Calculated properties

YAg6Ga2 (space group P4/mmm) by r²SCAN → E above hull 53 meV atom⁻¹, cohesive energy (E_coh) 3.21 eV atom⁻¹, total density of states (TDOS) at E_F 0.40 per eV per atom, band-structure Sommerfeld coefficient γ_band 8.46 mJ/(mol K²), calculated density 8.71 g cm⁻³
MgPd4Sn (space group C2/m) by r²SCAN → E above hull 93 meV atom⁻¹, cohesive energy (E_coh) 4.08 eV atom⁻¹, total density of states (TDOS) at E_F 0.37 per eV per atom, band-structure Sommerfeld coefficient γ_band 5.22 mJ/(mol K²), calculated density 9.83 g cm⁻³, formation energy per atom including spin-orbit coupling -0.517 eV atom⁻¹
ordered Zr0.5Ti0.5Zn2 (space group F-43m) by r²SCAN → E above hull 0.0 meV atom⁻¹, cohesive energy (E_coh) 3.05 eV atom⁻¹, total density of states (TDOS) at E_F 0.37 per eV per atom, band-structure Sommerfeld coefficient γ_band 2.61 mJ/(mol K²), calculated density 7.07 g cm⁻³
rock-salt ScN (space group Fm-3m) by r2SCAN, quasi-harmonic to first order, at constant pressure, with the electrons' part, if any → C_p(300 K) from r2SCAN 38.2 J/(mol K) [lab value: heat capacity 37 J/(mol K)]
stoichiometric Cu9In4 by r²SCAN → reaction volume change ΔV/V_0 (elements → compound) -9.65 %, formation energy relative to the pure elements -28.5 kJ/mol, energy relative to the lowest-energy decomposition products 18.6 kJ/mol, Young's modulus (Y) 141.500 GPa, B_0 120.4 GPa, isotropic shear modulus G 54.2 GPa
Cu4Pd15Mg (space group P4/mmm) by r²SCAN → E above hull 12 meV atom⁻¹, cohesive energy (E_coh) 4.08 eV atom⁻¹, total density of states (TDOS) at E_F 1.06 per eV per atom, band-structure Sommerfeld coefficient γ_band 49.8 mJ/(mol K²), calculated density 10.86 g cm⁻³
RhIrLa (space group Imma) by PBEsol+DMFT → γ_el 3.267 mJ/(mol K²)
Cu4NiZr (space group F-43m), cell parameters taken from ZrAuCu4 by PBEsol+DMFT → γ_el 5.232 mJ/(mol K²)